Within HSE06 hybrid DFT, a pair made of Ga substituting for Ti and Ga substituting for Ti in rutile TiO₂ (No. 136) (remark: sensitive to the host's soft mode; Ga_Ti–Ga_Ti can rearrange into a lower defect; shallow levels aren't counted) is found to have a most positive stable charge state of 0 e and a minimum stable defect charge q of -2 e.

Within HSE06 hybrid DFT, a pair made of B substituting for C and O substituting for C in 4H-SiC (remark: shallow levels aren't counted) is found to have a most positive stable charge state of 1 e and a minimum stable defect charge q of -1 e.

Mo on W's site next to N on Se's site in 2H-WSe2 (P63/mmc) was studied in HSE06 hybrid DFT (remark: shallow levels aren't counted), where its most positive stable charge state equals 0 e and its minimum stable defect charge q equals -1 e.

Within HSE06 hybrid DFT, a pair made of Sn substituting for In and an As vacancy in CuAu-I ordered In₀.₅Ga₀.₅As (No. 115) (alloy in an ordered configuration) (remark: shallow levels aren't counted) is found to have a most positive stable charge state of 2 e and a minimum stable defect charge q of 0 e.

Zr substituting for Si in alpha-quartz SiO₂ (No. 154) was studied in HSE06 hybrid DFT (remark: shallow levels aren't counted), where its most positive stable charge state equals 0 e and its minimum stable defect charge q equals -1 e.

A pair made of Be substituting for Al and a H interstitial in AlAs was studied in HSE06 hybrid DFT (remark: shallow levels aren't counted), where its most positive stable charge state equals 0 e.

A pair made of Al substituting for Si and C substituting for N in sinoite (Si₂N₂O) was studied in HSE06 hybrid DFT (remark: the host may rearrange around Al_Si–C_N(+2); shallow levels aren't counted), where its most positive stable charge state equals 2 e.

A pair made of Zr substituting for Ga and an O self-interstitial in monoclinic Ga₂O₃ was studied in HSE06 hybrid DFT (remark: shallow levels aren't counted), where its most positive stable charge state equals 2 e and its minimum stable defect charge q equals -1 e.

A pair made of B substituting for Mg and a H interstitial in MgO was studied in HSE06 hybrid DFT (remark: shallow levels aren't counted), where its most positive stable charge state equals 2 e and its minimum stable defect charge q equals 0 e.

A pair made of N substituting for O and a La vacancy in hexagonal La₂O₃ (No. 164) was studied in HSE06 hybrid DFT (remark: N_O–v_La(+4) may not be converged; shallow levels aren't counted), where its most positive stable charge state equals 4 e.

Within HSE06 hybrid DFT, a pair made of Al substituting for Ga and Ca substituting for Ga in GaN (remark: shallow levels aren't counted) is found to have a most positive stable charge state of 1 e and a minimum stable defect charge q of -1 e.

A pair made of a substitutional As impurity and a substitutional C impurity in Si was studied in HSE06 hybrid DFT (remark: shallow levels aren't counted), where its most positive stable charge state equals 1 e and its minimum stable defect charge q equals -1 e.

Within HSE06 hybrid DFT, O on F's site next to a vacancy of F in CaF2 (Fm-3m) (remark: the host may rearrange around O_F–v_F(+2); shallow levels aren't counted) is found to have a most positive stable charge state of 2 e.

Within HSE06 hybrid DFT, B on Ga's site next to S on As's site in zinc-blende GaAs (F-43m) (remark: shallow levels aren't counted) is found to have a most positive stable charge state of 1 e and a minimum stable defect charge q of 0 e.

Within HSE06 hybrid DFT, a pair made of In substituting for Hf and Ta substituting for Hf in monoclinic HfO₂ (remark: shallow levels aren't counted) is found to have a most positive stable charge state of 1 e and a minimum stable defect charge q of -2 e.

Within HSE06 hybrid DFT, a H interstitial in ordered Hf₀.₅Zr₀.₅O₂ (No. 7) (alloy in an ordered configuration) (remark: shallow levels aren't counted) is found to have a most positive stable charge state of 1 e and a minimum stable defect charge q of -1 e.

Within HSE06 hybrid DFT, Ca on Al's site next to S on N's site in wurtzite AlN (P63mc) (remark: shallow levels aren't counted) is found to have a most positive stable charge state of 2 e and a minimum stable defect charge q of 0 e.